Simulation summary

Within r²SCAN, Nd2SmGa5O12 [I41/acd] is found to have a volume of 12.2 Å³/atom.
Within r²SCAN, Pd3Cu2Si [Cmmm] is found to have a permittivity at 633 nm (ε1) of -6.5 and a permittivity at 633 nm (ε2) of 16.
TaNbPd2 [Pmma] (1 + 1 superlattice) was studied in GGA-PBEsol, where its volume equals 16.2 Å³/atom.
Within r2SCAN+rVV10, Tl2LaInCl6 [P21/c] is found to have a formation energy of -1.78 eV/atom.
Within r2SCAN+U, Ba3NiOs2O9 [P-3m1] is found to have a volume of 13.1 Å³/atom.
Sc6AlSn [P4/mmm] was studied in GGA-PBEsol, where its elastic constant C33 equals 103.7 GPa, its elastic constant C44 equals 50.27 GPa, its Poisson's ratio (Hill average) equals 0.259, its longitudinal speed of sound in a polycrystal equals 5.487 km/s, its transverse speed of sound in a polycrystal equals 3.128 km/s and its elastic Debye temperature equals 372.7 K.
Within r²SCAN, Y2HfPt3Si4 [P-4m2] is found to have a states at the Fermi level per eV per atom of its element (Y 4d) of 0.40, a states at the Fermi level per eV per atom of its element (Hf 5d) of 0.80, a states at the Fermi level per eV per atom of its element (Pt 5d) of 0.18 and a states at the Fermi level per eV per atom of its element (Si 3p) of 0.19.
La2CuZn4Al3 [P-4m2] was studied in r²SCAN, where its shear modulus equals 43.9 GPa, its Young's modulus equals 111 GPa, its Poisson ratio equals 0.26, its density equals 5.80 g/cm³, its hydrostatic bulk modulus equals 78.6 GPa and its universal anisotropy index equals 0.38.
K2PaIr3O12 [C2] was studied in r²SCAN, where its formation energy equals -1.54 eV/atom.
Within r2SCAN shifted to the HSE06 gap + spin-orbit coupling, Cs6PbCl8 [R-3] is found to have a refractive index at long wavelengths of 1.69, an electronic permittivity of 2.87, a refractive index at 589 nm of 1.73, a birefringence at long wavelengths of 0.004, a birefringence at 589 nm of 0.005 and a Abbe number of 29.
amorphous B29C6Fe60Ta5 was studied in r²SCAN (remark: a learned potential made the glass), where its density equals 7.856 g/cm³ and its formation energy equals -0.002 eV/atom.
GaAlBAs3 [P3m1] was studied in r2SCAN+D3(BJ), where its formation energy equals -0.18 eV/atom.
ScSbTe [I4/mmm] was studied in r2SCAN+rVV10, where its states at Fermi level with spin-orbit coupling equals 0.10 per eV per atom.
fergusonite YNbO4 [C2/c] was studied in r²SCAN, where its bulk modulus equals 150 GPa.
Within r²SCAN, Co2CuGe2 [Pmma] is found to have a resistivity times mean free path along worst axis of 28.1 ×10⁻¹⁶ Ω m² and a spin polarisation of current of 5 %.
Within r²SCAN, Ba2Ga3Sn [Fmmm] is found to have a mean interband ε2 from 800 to 2500 nm of 18.
SrBiFeTiO6 [R3] was studied in r2SCAN+U, where its gap slope with pressure equals -5.1 meV/GPa, its calculated gap slope with log volume equals 0.61 eV, its calculated least direct gap slope with log volume equals 0.22 eV, its log moment slope with log volume equals 0.05 and its hydrostatic bulk modulus equals 118 GPa.
C14H14CdCl2N2O [P-1] was studied in r2SCAN+rVV10, where its field gradient Vzz (Cd) equals 12.3 ×10²¹ V/m², its field gradient's asymmetry (Cd) equals 0.90, its field gradient Vzz (O) equals 16.4 ×10²¹ V/m², its field gradient's asymmetry (O) equals 0.64, its quadrupole coupling size (O) equals 10.1 MHz and its highest NQR line (O) equals 2.84 MHz.
LiS [Fm-3m] was studied in r²SCAN, where its formation energy equals -0.62 eV/atom.
Zn2HgO3 [C2/m] was studied in SevenNet-l3i5+D3(BJ) (machine-learned potential), where its volume equals 12.3 Å³/atom.
Within r2SCAN+rVV10 with HSE06 band edges, a vacant Bi site (Va_{Bi}) in Bi2Se2S [R3m] (site 3a at 0 0 0.2, in the growth that favours it most) is found to have a formation energy with Fermi level at valence band top (charge +1) of 0.68 eV, a formation energy with Fermi level at valence band top (charge -1) of 2.40 eV and a formation energy with Fermi level at valence band top (charge -3) of 2.73 eV.
Sc2Mg2Ag2AuIn [P-4m2] was studied in r²SCAN, where its volume equals 19.4 Å³/atom.
Within r²SCAN, Co3MnN4 [I-42m] is found to have a states at the Fermi level of 0.31 per eV per atom.
Within Boltzmann equation in PET-MAD, on a structure that the potential relaxed and DFT didn't, RbCdSb [Pbca] (temperature: 300) is found to have a mean lattice thermal conductivity at 300 K by the Boltzmann equation in a learned potential of 0.60 W/(m K), a lattice thermal conductivity in its best direction at 300 K by the Boltzmann equation in a learned potential of 0.83 W/(m K), a lattice thermal conductivity in its worst direction at 300 K by the Boltzmann equation in a learned potential of 0.35 W/(m K), a ratio of the best direction's lattice thermal conductivity to the worst's at 300 K by the Boltzmann equation in a learned potential of 2.35, a mean lattice thermal conductivity with one isotope of each element at 300 K by the Boltzmann equation in a learned potential of 0.61 W/(m K) and a mean width of the phonons, as a share of their frequency, at 300 K by the Boltzmann equation in a learned potential of 3.10 %.
ScMg2 [Cmcm] was studied in r²SCAN, where its reflectance (450 nm) equals 57 %, its reflectance (550 nm) equals 58 %, its reflectance (633 nm) equals 59 % and its reflectance (650 nm) equals 59 %.
Pb(111) [Fm-3m] on SrMg2Sb2(0001) [P-3m1] was studied in r2SCAN+rVV10 (remark: this method failed a lab check: work of separation), where its work of separation equals 0.656 J/m².
amorphous La56Si44 oxynitride with 30% N was studied in r²SCAN (remark: a learned potential made the glass), where its formation energy equals -2.799 eV/atom.
A neutral Cu vacancy in Ta3Ru4Cu [Pmmm] (32-atom cell) was studied in HSE06, where its density of states within about 0.4 eV of the Fermi level equals 0.202 states/eV per atom.
Fe3Al2Si3O12 [Cc] was studied in r2SCAN+U and HSE06 (remark: signs depend on the cell's orientation), where its piezoelectric stress coefficient (e31) equals 0.03 C/m², its piezoelectric stress coefficient (e32) equals 0.08 C/m², its piezoelectric stress coefficient (e33) equals 0.09 C/m² and its piezoelectric stress coefficient (e35) equals 0.07 C/m².
VCr4Ga [C2/m] was studied in r²SCAN, where its volume equals 13.4 Å³/atom.
KH2AsO4 [I-42d] was studied in r²SCAN, where its field gradient Vzz (O) equals 12.5 ×10²¹ V/m², its field gradient's asymmetry (O) equals 0.51, its quadrupole coupling size (O) equals 7.74 MHz and its highest NQR line (O) equals 2.22 MHz.
LaBi2TaO7 [Imma] was studied in r2SCAN shifted to the HSE06 gap, where its onset of direct absorption at 1 per μm equals 3.25 eV, its calculated onset above band gap equals 0.40 eV, its onset of direct absorption at 10 per μm equals 4.00 eV, its direct absorption at 589 nm equals 0.00 per μm and its efficiency of an ideal solar cell 0.5 μm thick by direct absorption equals 2.7 %.